Formula; Symmetry; Theory; Spectral bandwidth of optical hyperbolicity [eV]; CIELAB chroma; L*; a* value; b* value; Smallest principal plasma frequency ħω_p [eV]
Hf₂S; P6₃/mmc; r2SCAN; 0.00; 3; 76; 1; 3; 2.98
MnNiAs; Pnma; r2SCAN; 0.00; 3; 75; -2; 2; 2.42
AlZr₄Ge; I422; r2SCAN; 0.00; 1; 76; 1; -1; 3.09